DFT results

Calculations on rhombohedral NiPd$_{2}$Au (R-3m) with r2SCAN meta-GGA yield a magnitude of C$_{Q}$(Pd) of 80.6 MHz and a frequency of the uppermost Pd NQR line of 24.2 MHz.
Calculations on cubic MnCu$_{7}$ (Fm-3m) with r2SCAN meta-GGA yield an incompressibility of 149 GPa.